DFT results

tetragonal InRh5Mg4 (P4/mmm); r2SCAN; interband contribution to ε_2 at 0.5 eV 45; interband contribution to ε_2 at 0.75 eV 24; interband contribution to ε_2 at 1 eV 14; interband contribution to ε_2 at 1.25 eV 12; interband contribution to ε_2 at 1.5 eV 13; interband contribution to ε_2 at 2 eV 13
K2Cu3MgF12 (R-3m); r2SCAN; spin polarization of the current -62 %
monoclinic Ag5Ta (C2/m); HSE06; cell volume per atom 17.5 Å^3/atom
tetragonal Cd2SrBaF8 (I-4); r2SCAN; r2SCAN band gap before spin-orbit correction 5.14 eV